First-principles data

Task: estimate the r2SCAN+rVV10 result for Mg(NH₃)₂Cl₂ (space group Imma, No. 74).
Answer: calculated band gap 5.53 eV

Task: estimate the r2SCAN+rVV10 result for InGa₃P₂As₂ (space group P4̄m2, No. 115).
Answer: calculated band gap 1.09 eV